Calculated properties

When the (1 0 0) facet of monoclinic Li5TiAs3 (C2/c) is calculated with r²SCAN, the surface energy is 0.44 J/m².
We ran r²SCAN on the (001) surface of SrCaSn (Pnma) and found that its surface energy is 0.67 J/m².
We ran r²SCAN on the (1 3 1) facet of monoclinic ScHf2Zr3N6 (C2/m) (outermost layer ScHf2Zr3N6, subsurface ScHf2Zr3N6) and found that its surface energy is 1.62 J/m².
When the (100) surface of CdSiSb2 (I-42d) is calculated with r2SCAN+rVV10, the surface energy is 0.67 J/m².
We ran r²SCAN on the (0 1 0) facet of orthorhombic Ba3In2Ge2 (Immm) (10.1 Å thick) and found that its surface energy is 0.69 J/m².
We ran r²SCAN on the (30-31) surface of OsB (P-6m2) and found that its surface energy is 3.44 J/m².
We ran r²SCAN on the (0 0 1) facet of orthorhombic YAgSe2 (P2_12_12_1) (outermost layer Se, subsurface YAg, Se and Se) and found that its surface energy is 0.51 J/m².
We ran r2SCAN+rVV10 on the (1 1 4) facet of tetragonal CsSn2Br5 (I4/mcm) and found that its surface energy is 0.21 J/m².
We ran r²SCAN on the (130) surface of Y2NiIn2Sn4 (Cmmm) (no spin) and found that its surface energy is 0.85 J/m².
When the (1 1 1) facet of cubic Sc2InS4 (Fd-3m) is calculated with r²SCAN, the surface energy is 0.45 J/m².
When the (1 0 1) facet of orthorhombic CsWS3 (Immm) is calculated with r2SCAN+rVV10, the surface energy is 0.16 J/m².
When the (010) surface of GaBiO4 (Cmmm) (10.1 Å film) is calculated with r²SCAN, the surface energy is 0.72 J/m².
When the (001) surface of Ca2CoO3 (Immm) is calculated with r2SCAN+rVV10, the surface energy is 1.08 J/m².
When the (1 0 0) facet of tetragonal ordered Mg0.4Cd0.6Se (I-4m2) is calculated with r2SCAN+rVV10, the surface energy is 0.54 J/m².
When the (0 0 1) facet of monoclinic La8PdSn2 (C2/m) (6.4 Å thick) is calculated with GGA-PBEsol, the surface energy is 0.90 J/m².
When the (1 1 1) facet of cubic Pd7Te (Fm-3m) is calculated with r2SCAN+rVV10, the surface energy is 1.48 J/m².
We ran r2SCAN+rVV10 on the (01-12) facet of rhombohedral Na6GaGe2 (R-3m) and found that its surface energy is 0.40 J/m².
We ran HSE on the (0 1 0) facet of monoclinic Pb4SnSTe4 (Cm) (6.9 Å thick) (remark: doubtful: it includes the strain energy of another functional's geometry) and found that its surface energy is 0.36 J/m².
When the (2 1 1) facet of tetragonal Zr4NiCu (I422) (non-spin-polarized) is calculated with r²SCAN, the surface energy is 1.78 J/m².
When the (1 1 0) facet of orthorhombic MgRh2PdBi2 (Cmmm) is calculated with r²SCAN, the surface energy is 0.67 J/m².
We ran r²SCAN on the (10-11) facet of hexagonal YZr2NbSnC3 (P6_3mc) and found that its surface energy is 1.79 J/m².
We ran r2SCAN+rVV10 on the (10-10) facet of trigonal LuScTe2 (P-3m1) and found that its surface energy is 0.82 J/m².
When the (100) surface of La3SbO3 (C2/m) (ending in O over La2Sb) is calculated with r²SCAN, the surface energy is 0.63 J/m².
When the (2 1 0) facet of cubic Y2Pd (Fd-3m) is calculated with r²SCAN (remark: perhaps lowered by a distortion), the surface energy is 1.15 J/m².